Computed values

| crystal | symmetry | case | theory | remark | result |
|---|---|---|---|---|---|
| ordered K0.75Rb0.25Br | No. 65 | - | r²SCAN | - | lowest zone-center optical phonon frequency (negative if imaginary) 38.68 cm-1; average electronic part of the relative permittivity 2.435; isotropically averaged refractive index n(λ → ∞) 1.561 |
| GaInZnSe2STe | No. 1 | - | HSE06 | - | lowest zone-center optical phonon frequency (negative if imaginary) 65.78 cm-1 |
| corundum V2O3 | R-3c | -2% biaxial strain in the (10-10) plane | r²SCAN | doubtful | lowest zone-center optical phonon frequency (negative if imaginary) 225.2 cm-1 |
| GaGePb | No. 166 | - | PBEsol | - | lowest zone-center optical phonon frequency (negative if imaginary) 21.99 cm-1 |